Within the learned potential PET-OMATPES, at its own relaxed structure and not DFT's, Al2NiTc in No. 225 is found to have a volume in a learned potential, at its own relaxed structure of 12.78 Å³ per atom, a formation energy in a learned potential, at its own relaxed structures of -0.538 eV per atom and an energy above rivals in a learned potential, at its own relaxed structures of 49 meV per atom.